DFT results

| Formula | Space group | Theory | Result |
|---|---|---|---|
| AuBiSn | R3̄m | r2SCAN+rVV10 | cell volume (hexagonal axes) 506.6 Å³; number of formula units Z 6 |
| Zr2VRu3Si3 | Amm2 | DFT-PBE | unit cell volume (Z = 2) 274.6 Å³ |